Compound; Symmetry; System; Theory; Remark; Result; experiment
RhLiGeO4; Imma, no. 74; -; r2SCAN; -; "average Bader volume of Li 3.3 Å^3; average Bader volume of Rh 12.2 Å^3; average Bader volume of Ge 6.3 Å^3; average Bader volume of O 12.7 Å^3"; -
Na5CeS4; Immm; -; r²SCAN+rVV10; -; "density of states effective mass for electrons 11 m_0; Nc at room temperature 9.2e+20 per cm³; energy difference from the first conduction band to the next with the same spin 0.00 eV; exchange splitting between the conduction band minima of the two spin channels 0.18 eV; hole DOS effective mass 16 m_0; effective density of states for holes at room temperature 1.6e+21 per cm³"; -
AlPdHfLi; F-43m, no. 216; -; PBEsol; -; static dielectric constant ε0 27.4; -
Cu2WTi3; P4/mmm, no. 123; -; HLE17; -; density of states N(E) averaged over approximately EF ± 0.4 eV 1.203 states/eV per atom; -
Rh5Zn4Si; P4/mmm; -; r2SCAN; -; "EFG Vzz (Si) -1.00 ×10²¹ V/m²; asymmetry parameter η of the Si EFG tensor 0.00"; -
SbP5O14; Pnma; N on O's site, site 8d at 0.12 0.5 0.68; r²SCAN with HSE06 band edges; further charges may be stable; "number of singly occupied orbitals in the 0 charge state 1; number of singly occupied orbitals in the -1 charge state 0.00"; -
UPt3Rb2S6; Fmmm, no. 69; -; r2SCAN; -; "magnitude of the U spin magnetic moment with spin-orbit coupling 1.76 μB; total ms (with SOC) 1.88 μB per formula unit"; -
Fe2N; P-1, no. 2; -; r2SCAN; -; B0 170 GPa; Fe2N (ζ, Pbcn): bulk modulus 162 GPa
Al3CsP6O20; Aea2, no. 41; -; r²SCAN shifted to the HSE06 gap; -; "optical absorption edge at 1 μm⁻¹ (direct transitions only) 8.62 eV; calculated onset–gap separation (E_onset − E_gap) 1.14 eV; optical absorption edge at 10 μm⁻¹ (direct transitions only) 9.56 eV; direct absorption coefficient at 589 nm 0.00 per μm; ideal solar conversion efficiency of a 0.5 micron thick PV cell without phonon-assisted absorption 0.0 %"; -
CaZrB2O6; R-3, no. 148; -; r²SCAN+rVV10; -; "modulus of elasticity in shear 60 GPa; elastic modulus (E) 155 GPa"; -
AlNiMg30O32; P4/mmm, no. 123; -; r²SCAN+U; -; "density of states effective mass for electrons 0.28 m_0; Nc at room temperature 3.7e+18 per cm³; energy difference from the first conduction band to the next with the same spin 1.50 eV; exchange splitting between the conduction band minima of the two spin channels 0.03 eV; hole effective mass 49 m_0; hole DOS effective mass 10 m_0"; -
orthorhombic MgGeN2; Pna21, no. 33; electron carriers; HSE06 + spin-orbit coupling; -; "S (600 K, doping 1e+18 cm⁻³) -413 uV/K; S (600 K, doping 1e+19 cm⁻³) -222 uV/K; S (600 K, doping 1e+20 cm⁻³) -75 uV/K"; -